{"formula": "2-manganese tetraphosphide", "xc": "DFT (r2SCAN)", "band edge's slope at 300 K (valence edge at a fixed lattice) [meV/K]": 0.03, "band edge's zero point shift (valence edge at a fixed lattice) [meV]": 18, "band edge's shift at 300 K (valence edge at a fixed lattice) [meV]": 23}
{"formula": "barium strontium oxide (BaSr2O3)", "sg": "P-3m1", "xc": "DFT (r2SCAN)", "band edge's slope at 300 K (valence edge at a fixed lattice) [meV/K]": 0.42, "band edge's zero point shift (valence edge at a fixed lattice) [meV]": 241, "band edge's shift at 300 K (valence edge at a fixed lattice) [meV]": 306}